First-principles data

We ran rVV10 on SbScSe3 (space group P21/m) (uniaxial [100] strain of +2%, laterally clamped) and found that its lowest optical-branch frequency at the BZ center (negative for an imaginary mode) is 47.89 cm^-1.
We ran PET-MAD-S 1.6 (machine-learned potential) on CuHfIr (space group Cmcm) (biaxial ε_∥ = -0.75%, (010) plane) and found that its lowest optical-branch frequency at the BZ center (negative for an imaginary mode) is 90.22 cm^-1.